First-principles data

According to PBEsol, B2 rhodium aluminide has a conventional cell volume of 26.53 Å³ and a number of formula units Z of 1.